## tetragonal AgInS$_2$ (101) deposited on monoclinic HfSe$_3$ (10$\bar{1}$)
r2SCAN+rVV10 results
work of separation: 0.395 J/m²
shortest distance across: 2.66 Å
interface dipole: 0.192 eV

## cuprite Cu$_2$O (110) deposited on monoclinic SrSiO$_3$ (100)
r2SCAN+rVV10 results
work of separation: 1.09 J/m²
shortest distance across: 1.79 Å
interface dipole: 2.33 eV

## Ta3B0.5Ga1.5 (P4/mbm), random alloy
DFT-r2SCAN results
mean nearest neighbour distances (Ta–B): 2.55 Å
mean nearest neighbour distances (Ta–Ga): 2.67 Å
mean nearest neighbour distances (B–B): 2.07 Å
mean nearest neighbour distances (B–Ga): 2.32 Å
mean nearest neighbour distances (Ga–Ga): 2.40 Å

## Ge1 N2 Y3 (P6$_3$/mmc), (10$\bar{1}$0) surface plane
DFT-r2SCAN results
remark: on (10−10), next to Ge and Y
barrier to splitting adsorbed H2 in r2SCAN: 0.00 eV
energy of H2's fragments side by side in r2SCAN: -0.51 eV
transition-state energy for splitting H2 in r2SCAN: -0.14 eV

## Cu1 Lu3 O6 (P$\bar{1}$), temp. 600 K
DFT-r2SCAN results
cubic forces at classical thermal displacements percent of harmonic: 21
four phonon percent of heat carrying phonons scattering: 11
tunnelling percent of conductivity: 13

## 2H-ScCuO2 (P63/mmc)
DFT-r2SCAN results
lowest optical phonon at the zone centre (negative if imaginary): 49.13 cm⁻¹
mean lattice thermal conductivity at 300 K: 24.11 W/(m K)
lattice thermal conductivity across the c axis at 300 K: 20.68 W/(m K)
lattice thermal conductivity along the c axis at 300 K: 30.96 W/(m K)
mean lattice thermal conductivity at 300 K with a single isotope of each element: 24.73 W/(m K)

## Br6 Ga1 K2 Sc1 (R$\bar{3}$)
r2SCAN+rVV10 results
electron density of states mass: 3.8 m_e
effective density of conduction states at 300 K: 1.9e+20 per cm³
distance to the next conduction band: 0.06 eV
hole mass: 1.3 m_e
hole density of states mass: 3.2 m_e
effective density of valence states at 300 K: 1.4e+20 per cm³

## Fe4 Si7 Zr4 (I4/mmm), (1 1 0) surface plane, slab: large
DFT-r2SCAN results
adsorption energy of N by r2SCAN: -2.84 eV

## Cu2 I4 Zn1 (I$\bar{4}$2m), under uniaxial strain of +2% in the [100] direction
DFT-PBEsol results
remark: without LO-TO splitting
top optical phonon: 176 cm-1

## Ag1 In4 Pt1 Sr2 (Amm2)
DFT-r2SCAN results
reflectance (450 nm): 56 %
reflectance (550 nm): 55 %
reflectance (633 nm): 54 %
reflectance (650 nm): 53 %

## cubic CaF$_2$ (111) deposited on β-TeO$_3$ (10$\bar{1}$1)
r2SCAN+rVV10 results
work of separation: 1.04 J/m²
shortest distance across: 1.92 Å
interface dipole: -1.62 eV

## Cu2 Ge1 S4 Sr1 (P3$_2$21), V$_{\mathrm{Ge}}$, in the growth environment that most promotes this defect
r2SCAN with HSE06 band edges results
formation energy with Fermi level at valence band top (charge -4): 9.07 eV